DFT results

## inverse spinel MgFe2O4 in Imma
PBE+U results
remark: in the model cell's axes, which needn't be the real crystal's
elastic modulus C11: 272 GPa
elastic modulus C12: 92.7 GPa
elastic modulus C13: 121 GPa
elastic modulus C33: 240 GPa
elastic modulus C44: 88.9 GPa
elastic modulus C66: 56.9 GPa

## RhNiAg4 in Pmmm, at the lattice parameters of RhPdAg4
PBEsol+DMFT results
largest lasting magnetic moment of any d shell in the paramagnetic regime: 0.679 μB
largest instantaneous d-shell magnetic moment: 1.177 μB

## Y4BiSbSe2 in P2/m, 121Sb Mössbauer spectrum
r2SCAN+rVV10 results
isomer shift at Sb nuclei (InSb standard): 1.69 mm/s
Sb quadrupole coupling constant: -1.03 mm/s
principal component of the electric field gradient at the antimony site: 2.34 ×10²¹ V/m²
Sb-site field-gradient asymmetry parameter: 0.04

## Sb8S3 in R-3m
r2SCAN+rVV10 results
density of states at the Fermi energy including spin-orbit interaction: 0.06 per eV per atom